| Compound | Symmetry | System | Method | Result |
|---|---|---|---|---|
| Ba12FeSi3S20 | Pm | at 600 K | r2SCAN+rVV10 | lattice thermal conductivity 0.62 W/(m K); isotopically pure lattice thermal conductivity 0.62 W/(m K); lattice thermal conductivity in 100 nm grains 0.54 W/(m K); lattice thermal diffusivity 0.41 mm²/s; isochoric heat capacity 1.51 MJ/(m³ K); heat capacity weighted anharmonic linewidth percent of frequency 6.6 |
| UB4O8 | C2/c | at 300 K | r2SCAN+U | lattice thermal conductivity (a) 12 W/(m K); lattice thermal conductivity (b) 12 W/(m K); lattice thermal conductivity (c) 12 W/(m K) |